Formula  Symmetry  System  Functional  Remark  Result
monoclinic Os3H2C8O8S2  C2/c  -  r²SCAN+rVV10  -  absolute value of the nuclear quadrupole coupling constant of sulfur 9.18 MHz; highest NQR transition frequency for S 4.89 MHz
orthorhombic HfGaZn  Imma  using the HfGaAl cell parameters  r²SCAN  -  calculated bandgap 0.00 eV
monoclinic Mo4Se3Te5  Cm  -  PET-OMAD-S (machine-learned potential)  doubtful: it includes the strain energy of another functional's geometry  E_f -0.41 eV atom⁻¹
orthorhombic Ag5VS4F2  Amm2  -  r²SCAN  -  ε∞ 9.66; ionic part of the relative permittivity 6.97; optical index n 3.11; birefringence 0.558; electronic zero-frequency reflectivity R(0) 0.263; electronic polarizability 40.6 Å³ per formula unit